Calculated properties

Within r²SCAN+rVV10, RbSc(SO$_{4}$)$_{2}$ (space group P$\bar{3}$m1, #164) is found to have a unit-cell volume (12 atoms) of 185.3 Å³.
Within r2SCAN, the Mg-Mn-Ni-Sn compound MgMn$_{2}$Ni$_{4}$Sn (space group P4/mmm, #123) is found to have a unit-cell volume of 106.1 Å³ and a number of formula units Z of 1.
Within SevenNet-l3i5 (machine-learned potential), BaSrHf2O6 (space group I-42m) is found to have a unit-cell volume of 288.1 Å³ and a number of formula units Z of 2.
AuGeAs (space group P2$_{1}$3, #198) was studied in PBE, where its unit-cell volume equals 243.5 Å³ and its number of atoms in the cell equals 12.
Within PET-OMat-S+D3(BJ) (machine-learned potential), tetragonal AgInSe$_{2}$ is found to have a unit-cell volume (Z = 4) of 444.3 Å³.
C14H4S12 (space group P21) was studied in rVV10, where its unit-cell volume equals 944.2 Å³ and its number of atoms in the cell equals 60.
Within PBEsol, alpha-B is found to have a unit-cell volume (hexagonal axes) of 257.4 Å³ and a number of atoms in the cell of 36.
NbSSe (space group P3m1, #156) was studied in GFN1-xTB (tight binding), where its unit-cell volume (Z = 4) equals 195.7 Å³.